Calculated properties

With G0W0 from HSE06, we obtain for tetragonal Rb₃S₂F [P4/mmm] a minimum direct G0W0 band gap (HSE06 starting point) of 4.14 eV and a minimum direct gap minus fundamental gap (G0W0 on HSE06) of 0.00 eV.